DFT results

At the SevenNet-0 (machine-learned potential) level, MnRh$_2$Al$_3$ (P4/mmm, tetragonal) ((001) in-plane biaxial strain of -0.75%) shows a volume of 13 Å³/atom.